First-principles data

the Bethe-Salpeter equation for an X-ray absorption spectrum (on r2SCAN's bands) gives H2OF3 [C2] a cross-section at the first peak of the O K edge by the Bethe-Salpeter equation of 7.096 Mb.